DFT results

Compound, Symmetry, Functional, Result
NdCoSb3, Pbcm, r2SCAN, convex hull distance ΔE_hull 64 meV per atom; DOS at the Fermi level 0.43 per eV per atom; unrenormalized Sommerfeld coefficient γ_0 5.05 mJ/(mol K²); mass density 7.94 g cm⁻³; μ_net without 4f moments 0.00 μB per formula unit
RhCuZn6, "Pmm2, no. 25", r2SCAN, convex hull distance ΔE_hull 32 meV per atom; energy of cohesion 2.49 eV per atom; DOS at the Fermi level 0.27 per eV per atom; unrenormalized Sommerfeld coefficient γ_0 5.12 mJ/(mol K²); mass density 8.70 g cm⁻³
SnTe3, "P4/nmm, no. 129", r2SCAN+rVV10, convex hull distance ΔE_hull 55 meV per atom; energy of cohesion 2.84 eV per atom; DOS at the Fermi level 0.45 per eV per atom; unrenormalized Sommerfeld coefficient γ_0 4.20 mJ/(mol K²); mass density 6.58 g cm⁻³; formation energy per atom including spin-orbit coupling -0.091 eV per atom
ScTiRhIr, "F-43m, no. 216", r2SCAN, convex hull distance ΔE_hull 60 meV per atom; energy of cohesion 6.28 eV per atom; DOS at the Fermi level 0.77 per eV per atom; unrenormalized Sommerfeld coefficient γ_0 7.24 mJ/(mol K²); mass density 10.28 g cm⁻³; formation energy per atom including spin-orbit coupling -0.949 eV per atom
Fr2NaCaF6, "Fm-3m, no. 225", r2SCAN, convex hull distance ΔE_hull 65 meV per atom; DOS at the Fermi level 1.23 per eV per atom; unrenormalized Sommerfeld coefficient γ_0 28.9 mJ/(mol K²); mass density 5.54 g cm⁻³; formation energy per atom including spin-orbit coupling -2.992 eV per atom
Pt4Ag3, Cm, r2SCAN, convex hull distance ΔE_hull 84 meV per atom; energy of cohesion 4.46 eV per atom; DOS at the Fermi level 0.76 per eV per atom; unrenormalized Sommerfeld coefficient γ_0 12.60 mJ/(mol K²); mass density 16.4 g cm⁻³; formation energy per atom including spin-orbit coupling 0.028 eV per atom
Sc5Ni2Te, "I4/mcm, no. 140", r2SCAN, convex hull distance ΔE_hull 11 meV per atom; energy of cohesion 4.56 eV per atom; DOS at the Fermi level 0.58 per eV per atom; unrenormalized Sommerfeld coefficient γ_0 11.04 mJ/(mol K²); mass density 4.90 g cm⁻³; formation energy per atom including spin-orbit coupling -0.589 eV per atom
LaMg11Pd, "C2/m, no. 12", r2SCAN, convex hull distance ΔE_hull 14 meV per atom; energy of cohesion 2.25 eV per atom; DOS at the Fermi level 0.46 per eV per atom; unrenormalized Sommerfeld coefficient γ_0 14.2 mJ/(mol K²); mass density 2.88 g cm⁻³
Sr6MgSi2, "Immm, no. 71", r2SCAN, convex hull distance ΔE_hull 69 meV per atom; energy of cohesion 2.68 eV per atom; DOS at the Fermi level 0.37 per eV per atom; unrenormalized Sommerfeld coefficient γ_0 7.74 mJ/(mol K²); mass density 2.95 g cm⁻³
GeMoTe6, "C2/m, no. 12", r2SCAN+rVV10, convex hull distance ΔE_hull 67 meV per atom; energy of cohesion 3.20 eV per atom; DOS at the Fermi level 0.40 per eV per atom; unrenormalized Sommerfeld coefficient γ_0 7.44 mJ/(mol K²); mass density 6.73 g cm⁻³; formation energy per atom including spin-orbit coupling -0.060 eV per atom
Y2AuSn3, "Fmmm, no. 69", r2SCAN, convex hull distance ΔE_hull 253 meV per atom; energy of cohesion 4.12 eV per atom; DOS at the Fermi level 0.42 per eV per atom; unrenormalized Sommerfeld coefficient γ_0 5.94 mJ/(mol K²); mass density 7.88 g cm⁻³; formation energy per atom including spin-orbit coupling -0.555 eV per atom
BaEuVO4, C2, r2SCAN+U, convex hull distance ΔE_hull 38 meV per atom; DOS at the Fermi level 0.58 per eV per atom; unrenormalized Sommerfeld coefficient γ_0 9.52 mJ/(mol K²); mass density 6.90 g cm⁻³
Ca2Ir2Ga, "C2/c, no. 15", r2SCAN, convex hull distance ΔE_hull 0.0 meV per atom; energy of cohesion 4.89 eV per atom; DOS at the Fermi level 0.52 per eV per atom; unrenormalized Sommerfeld coefficient γ_0 6.15 mJ/(mol K²); mass density 8.53 g cm⁻³; formation energy per atom including spin-orbit coupling -0.617 eV per atom
Ni3O4, "Fd-3m, no. 227", r2SCAN+U, convex hull distance ΔE_hull 51 meV per atom; DOS at the Fermi level 0.39 per eV per atom; unrenormalized Sommerfeld coefficient γ_0 6.44 mJ/(mol K²); mass density 5.84 g cm⁻³
ordered NiIn0.5Al0.5, "P63/mmc, no. 194", r2SCAN, convex hull distance ΔE_hull 91 meV per atom; energy of cohesion 4.18 eV per atom; DOS at the Fermi level 0.42 per eV per atom; unrenormalized Sommerfeld coefficient γ_0 1.98 mJ/(mol K²); mass density 7.61 g cm⁻³
Ni2Pd8Ag, "C2/m, no. 12", r2SCAN, convex hull distance ΔE_hull 23 meV per atom; energy of cohesion 4.10 eV per atom; DOS at the Fermi level 0.69 per eV per atom; unrenormalized Sommerfeld coefficient γ_0 18.0 mJ/(mol K²); mass density 11.18 g cm⁻³
SrRh, "P63/mmc, no. 194", r2SCAN, convex hull distance ΔE_hull 4 meV per atom; energy of cohesion 3.86 eV per atom; DOS at the Fermi level 0.35 per eV per atom; unrenormalized Sommerfeld coefficient γ_0 1.64 mJ/(mol K²); mass density 5.79 g cm⁻³
LaIrPt, P-6m2, r2SCAN, convex hull distance ΔE_hull 79 meV per atom; energy of cohesion 6.47 eV per atom; DOS at the Fermi level 0.25 per eV per atom; unrenormalized Sommerfeld coefficient γ_0 1.74 mJ/(mol K²); mass density 12.91 g cm⁻³; formation energy per atom including spin-orbit coupling -0.874 eV per atom
CsSrAg2Te4, "I4mm, no. 107", r2SCAN+rVV10, convex hull distance ΔE_hull 9 meV per atom; energy of cohesion 3.22 eV per atom; DOS at the Fermi level 0.24 per eV per atom; unrenormalized Sommerfeld coefficient γ_0 4.56 mJ/(mol K²); mass density 6.18 g cm⁻³; formation energy per atom including spin-orbit coupling -0.836 eV per atom
Co6Ge2B, Amm2, r2SCAN, convex hull distance ΔE_hull 84 meV per atom; energy of cohesion 4.73 eV per atom; DOS at the Fermi level 0.58 per eV per atom; unrenormalized Sommerfeld coefficient γ_0 12.33 mJ/(mol K²); mass density 8.80 g cm⁻³
PdAg2Au, "P4/mmm, no. 123", r2SCAN, convex hull distance ΔE_hull 0.0 meV per atom; energy of cohesion 3.43 eV per atom; DOS at the Fermi level 0.28 per eV per atom; unrenormalized Sommerfeld coefficient γ_0 2.60 mJ/(mol K²); mass density 12.94 g cm⁻³; formation energy per atom including spin-orbit coupling -0.116 eV per atom
TiFeNiSn, F-43m, r2SCAN, convex hull distance ΔE_hull 150 meV per atom; energy of cohesion 4.60 eV per atom; DOS at the Fermi level 0.55 per eV per atom; unrenormalized Sommerfeld coefficient γ_0 5.20 mJ/(mol K²); mass density 8.21 g cm⁻³; formation energy per atom including spin-orbit coupling -0.285 eV per atom
La3Mg3Pd2Pt, "P-62m, no. 189", r2SCAN, convex hull distance ΔE_hull 9 meV per atom; energy of cohesion 4.18 eV per atom; DOS at the Fermi level 0.79 per eV per atom; unrenormalized Sommerfeld coefficient γ_0 16.65 mJ/(mol K²); mass density 6.94 g cm⁻³; formation energy per atom including spin-orbit coupling -0.748 eV per atom
Sc5P2, "P-1, no. 2", r2SCAN, convex hull distance ΔE_hull 25 meV per atom; energy of cohesion 4.84 eV per atom; DOS at the Fermi level 0.72 per eV per atom; unrenormalized Sommerfeld coefficient γ_0 11.97 mJ/(mol K²); mass density 3.34 g cm⁻³
Zr4Co3Si, "Pm, no. 6", r2SCAN, convex hull distance ΔE_hull 136 meV per atom; energy of cohesion 5.57 eV per atom; DOS at the Fermi level 0.58 per eV per atom; unrenormalized Sommerfeld coefficient γ_0 10.96 mJ/(mol K²); mass density 7.01 g cm⁻³
CaIr2AlSi, "P4/nmm, no. 129", r2SCAN, convex hull distance ΔE_hull 0.0 meV per atom; energy of cohesion 5.91 eV per atom; DOS at the Fermi level 0.30 per eV per atom; unrenormalized Sommerfeld coefficient γ_0 3.55 mJ/(mol K²); mass density 9.26 g cm⁻³; formation energy per atom including spin-orbit coupling -0.964 eV per atom
Zr3Ni6Ga2, "Im-3m, no. 229", r2SCAN, convex hull distance ΔE_hull 25 meV per atom; energy of cohesion 5.15 eV per atom; DOS at the Fermi level 0.85 per eV per atom; unrenormalized Sommerfeld coefficient γ_0 22.1 mJ/(mol K²); mass density 8.19 g cm⁻³
Ag2SnAsTe4, "P2/m, no. 10", r2SCAN+rVV10, convex hull distance ΔE_hull 21 meV per atom; energy of cohesion 2.96 eV per atom; DOS at the Fermi level 0.20 per eV per atom; unrenormalized Sommerfeld coefficient γ_0 3.84 mJ/(mol K²); mass density 7.29 g cm⁻³; formation energy per atom including spin-orbit coupling -0.093 eV per atom
LaFeSi2, "P21/m, no. 11", r2SCAN, convex hull distance ΔE_hull 12 meV per atom; energy of cohesion 5.06 eV per atom; DOS at the Fermi level 0.41 per eV per atom; unrenormalized Sommerfeld coefficient γ_0 3.84 mJ/(mol K²); mass density 5.64 g cm⁻³
Zr2TiNi2Pd2As4, "Pm, no. 6", r2SCAN, convex hull distance ΔE_hull 50 meV per atom; energy of cohesion 4.92 eV per atom; DOS at the Fermi level 0.12 per eV per atom; unrenormalized Sommerfeld coefficient γ_0 3.1 mJ/(mol K²); mass density 7.80 g cm⁻³
quaternary Heusler CrFeCoGa, F-43m, r2SCAN, convex hull distance ΔE_hull 182 meV per atom; energy of cohesion 3.92 eV per atom; DOS at the Fermi level 0.33 per eV per atom; unrenormalized Sommerfeld coefficient γ_0 3.12 mJ/(mol K²); mass density 8.16 g cm⁻³
ScFe4In, "F-43m, no. 216", r2SCAN, convex hull distance ΔE_hull 87 meV per atom; energy of cohesion 4.28 eV per atom; DOS at the Fermi level 0.84 per eV per atom; unrenormalized Sommerfeld coefficient γ_0 11.88 mJ/(mol K²); mass density 7.16 g cm⁻³